Computed values

At the DFT (r2SCAN) level, Y2PtCu (Pmc2_1) shows a spectral width of the hyperbolic regime of 0.00 eV and an average interband contribution to Im(ε) in the 800–2500 nm range of 42.
At the r2SCAN+rVV10 level, Ag2HgGeTe3S (Cm) shows a hull distance of 37 meV/atom, an E_coh of 2.84 eV atom⁻¹, a theoretical density of 6.48 g/cm^3 and an energy of formation including the spin-orbit interaction of -0.124 eV atom⁻¹.